[DFT (r2SCAN)] BaY2MgO5 (Immm), at 300 K: cutoff frequency for 50% of the phonon heat transport = 85 cm^-1, cutoff frequency for 90% of the phonon heat transport = 417 cm^-1
[DFT (r2SCAN)] tungsten iron silicide WFeSi (F-43m), T/K = 300: cutoff frequency for 50% of the phonon heat transport = 81 cm^-1, cutoff frequency for 90% of the phonon heat transport = 172 cm^-1